Simulation summary

orthorhombic perovskite RhPrO3
functional: DFT (r2SCAN)
average second-order on-site IFC of Pr atoms: 209 N/m
average second-order on-site IFC of Rh atoms: 421 N/m
average second-order on-site IFC of O atoms: 186 N/m

ZnHg2Te3 (Cc)
functional: r2SCAN+rVV10
average second-order on-site IFC of Hg atoms: 64 N/m
average second-order on-site IFC of Zn atoms: 81 N/m
average second-order on-site IFC of Te atoms: 110 N/m

Ag2HgSnSeS3 (Cm)
functional: r2SCAN+rVV10
average second-order on-site IFC of Ag atoms: 50 N/m
average second-order on-site IFC of Hg atoms: 63 N/m
average second-order on-site IFC of Sn atoms: 204 N/m
average second-order on-site IFC of Se atoms: 114 N/m
average second-order on-site IFC of S atoms: 123 N/m

Ba4InTaO8 (Cmmm)
functional: DFT (r2SCAN)
average second-order on-site IFC of Ba atoms: 103 N/m
average second-order on-site IFC of In atoms: 273 N/m
average second-order on-site IFC of Ta atoms: 482 N/m
average second-order on-site IFC of O atoms: 148 N/m

Ti6Li2O13 (C2/m)
functional: DFT (r2SCAN)
average second-order on-site IFC of Li atoms: 62 N/m
average second-order on-site IFC of Ti atoms: 380 N/m
average second-order on-site IFC of O atoms: 221 N/m

GaAu2NiO6 (C2/c)
functional: r2SCAN+U
average second-order on-site IFC of Ni atoms: 379 N/m
average second-order on-site IFC of Au atoms: 458 N/m
average second-order on-site IFC of Ga atoms: 198 N/m
average second-order on-site IFC of O atoms: 253 N/m

Ga2V3N (P4132)
functional: DFT (r2SCAN)
average second-order on-site IFC of V atoms: 195 N/m
average second-order on-site IFC of Ga atoms: 182 N/m
average second-order on-site IFC of N atoms: 235 N/m

CuZrF6·4H2O (P21/c)
functional: r2SCAN+rVV10
average second-order on-site IFC of Cu atoms: 238 N/m
average second-order on-site IFC of Zr atoms: 480 N/m
average second-order on-site IFC of O atoms: 595 N/m
average second-order on-site IFC of H atoms: 268 N/m
average second-order on-site IFC of F atoms: 111 N/m

cubic spinel In5CuS8
functional: DFT (r2SCAN)
average second-order on-site IFC of Cu atoms: 39 N/m
average second-order on-site IFC of In atoms: 128 N/m
average second-order on-site IFC of S atoms: 122 N/m

AuMgO2 (Cmmm)
functional: DFT (r2SCAN)
average second-order on-site IFC of Mg atoms: 138 N/m
average second-order on-site IFC of Au atoms: 346 N/m
average second-order on-site IFC of O atoms: 197 N/m

TlHP2O7 (P21/c)
functional: DFT (r2SCAN)
average second-order on-site IFC of Tl atoms: 228 N/m
average second-order on-site IFC of H atoms: 247 N/m
average second-order on-site IFC of P atoms: 998 N/m
average second-order on-site IFC of O atoms: 376 N/m

VBSe3 (R-3)
functional: r2SCAN+rVV10
average second-order on-site IFC of V atoms: 124 N/m
average second-order on-site IFC of B atoms: 217 N/m
average second-order on-site IFC of Se atoms: 141 N/m

KNO3 phase IV (Pnma)
functional: DFT (r2SCAN)
average second-order on-site IFC of K atoms: 37 N/m
average second-order on-site IFC of N atoms: 944 N/m
average second-order on-site IFC of O atoms: 372 N/m

Sr4SbPO (I4mm)
functional: r2SCAN+rVV10
average second-order on-site IFC of Sr atoms: 81 N/m
average second-order on-site IFC of Sb atoms: 72 N/m
average second-order on-site IFC of P atoms: 62 N/m
average second-order on-site IFC of O atoms: 114 N/m

Ca3Sr2As4 (P21/c)
functional: r2SCAN+rVV10
average second-order on-site IFC of Sr atoms: 70 N/m
average second-order on-site IFC of Ca atoms: 76 N/m
average second-order on-site IFC of As atoms: 87 N/m

Sn3Ca2O8 (C2/m)
functional: DFT (r2SCAN)
average second-order on-site IFC of Ca atoms: 127 N/m
average second-order on-site IFC of Sn atoms: 434 N/m
average second-order on-site IFC of O atoms: 202 N/m